{"compound": "Rb₂BO₃H", "space_group": "Pnma", "method": "DFT (r2SCAN)", "conduction-band effective mass along b [m_0]": 0.47, "me* along a [m_0]": 0.51, "c-axis electron effective mass [m_0]": 0.55}